First-principles data

copper(I) antimonide (No. 14) was studied in r2SCAN meta-GGA, where its volume of the unit cell equals 270.4 Å³ and its number of formula units Z equals 4.
Within DFT (PBE), Pb2GaSbO6 (No. 123) is found to have a volume of the unit cell of 130.2 Å³, a number of formula units Z of 1 and a volume per atom of 13.02 Å³.
Within HSEsol, Li2ZnF4 (No. 74) is found to have a volume of the unit cell of 284.2 Å³ and a number of formula units Z of 4.
Within r2SCAN meta-GGA, BaMoN3 (No. 12) is found to have a volume of the unit cell (Z = 4) of 335.4 Å³.
Zr6PdSe2 (No. 189) was studied in HSE06 hybrid DFT, where its volume of the unit cell (Z = 1) equals 178.9 Å³.
Within r2SCAN meta-GGA, Ca(OH)Cl (P63mc) is found to have a volume of the unit cell of 127.0 Å³ and a number of atoms in the cell of 8.
HfSiC2 (No. 186) was studied in PET-MAD-S 1.6 (machine-learned potential), where its volume of the unit cell (8 atoms) equals 104.9 Å³.
B2 NiAl (Pm-3m) was studied in DFT-LDA, where its volume of the unit cell equals 22.78 Å³ and its number of formula units Z equals 1.
Within optB88-vdW, anatase TiO2 (I41/amd) is found to have a volume of the unit cell (Z = 4) of 139.1 Å³.
Within DFT (PBEsol), LiTi2C (No. 160) is found to have a volume of the unit cell (hexagonal axes, Z = 3) of 178.9 Å³.
Within DFT (PBEsol), Pd3Ag2AuO6 (No. 10) is found to have a volume of the unit cell (12 atoms) of 161.5 Å³.
Pt2InSe3 (No. 164) was studied in r2SCAN+rVV10, where its volume of the unit cell (12 atoms) equals 253.3 Å³.
ZrSiO4 (Cmmm) was studied in DFT (PBEsol), where its volume of the unit cell equals 123.6 Å³ and its number of atoms in the cell equals 12.
TiVGaN (No. 164) was studied in r2SCAN meta-GGA, where its volume of the unit cell (8 atoms) equals 97.60 Å³.
Within DFT (PBE), clinoenstatite-type magnesium metagermanate is found to have a volume of the unit cell of 451.3 Å³, a number of formula units Z of 8 and a volume per atom of 11.28 Å³.
TaSe4 (No. 124) was studied in r2SCAN meta-GGA, where its volume of the unit cell equals 229.2 Å³ and its number of atoms in the cell equals 10.
lead polonide (No. 216) was studied in r2SCAN+SOC, where its volume of the unit cell equals 410.1 Å³ and its number of formula units Z equals 4.
cobalt monosilicide (No. 59) was studied in MACE-MPA-0 (machine-learned potential), where its volume of the unit cell (4 atoms) equals 44.26 Å³.
Y5Mg2H8 (I4/mmm) was studied in r2SCAN meta-GGA, where its volume of the unit cell (30 atoms) equals 440.1 Å³ and its volume per atom equals 14.67 Å³.
Li3BrI2 (No. 139) was studied in PET-MAD-S 1.6 (machine-learned potential), where its volume of the unit cell (12 atoms) equals 300.4 Å³.
delta-titanium(III) nitride was studied in PBEsol, at 300 K with vibrations, on the crystal relaxed again in that, where its volume of the unit cell equals 75.12 Å³ and its number of atoms in the cell equals 8.
Within HSE06 hybrid DFT, Rb2K2BeAs2 (No. 166) is found to have a volume of the unit cell (hexagonal axes, Z = 3) of 775.0 Å³.
Within r2SCAN meta-GGA, Pd4Cu5 (No. 71) is found to have a volume of the unit cell (18 atoms) of 235.7 Å³ and a volume per atom of 13.10 Å³.
AlB4O6N (No. 216) was studied in r2SCAN meta-GGA, where its volume of the unit cell equals 361.0 Å³ and its number of formula units Z equals 4.
In4BiSb3S8 (No. 166) was studied in DFT (PBEsol), where its volume of the unit cell (hexagonal axes, 48 atoms) equals 1174 Å³.
Within TM, Al3B3As4Sb2 (No. 156) is found to have a volume of the unit cell of 234.2 Å³ and a number of atoms in the cell of 12.
Ga6As5N (P31m) was studied in PET-MAD-S 1.6 (machine-learned potential), where its volume of the unit cell (12 atoms) equals 245.2 Å³.
Within r2SCAN+rVV10, W3S2 (I4/mmm) is found to have a volume of the unit cell of 165.7 Å³ and a number of formula units Z of 2.
Ba2ZnN2 (No. 139) was studied in PET-OMat-S (machine-learned potential), where its volume of the unit cell equals 231.7 Å³ and its number of formula units Z equals 2.
Al3P5N8 (No. 25) was studied in DFT-LDA, where its volume of the unit cell equals 181.0 Å³, its number of formula units Z equals 1 and its volume per atom equals 11.31 Å³.
Within r2SCAN meta-GGA, LaSbS (No. 129) is found to have a volume of the unit cell (Z = 2) of 159.9 Å³ and a volume per atom of 26.65 Å³.
Within DFT (PBE), ordered Mg2Si0.5Ge0.5 (No. 123) is found to have a volume of the unit cell of 130.2 Å³, a number of atoms in the cell of 6 and a volume per atom of 21.70 Å³.